DFT results

Calculations on F-43m AlSb(110) on a R-3m RbErO2(10-14) substrate with r2SCAN+rVV10 yield a W_sep of 0.68 J/m^2, a minimum interfacial distance of 1.76 angstrom and an interface dipole of 2.29 eV.
Calculations on Pnma NiGe(001) on a Fm-3m HoN(100) substrate with r2SCAN+rVV10 (remark: this method failed a lab check: work of separation) yield a W_sep of 1.76 J/m^2.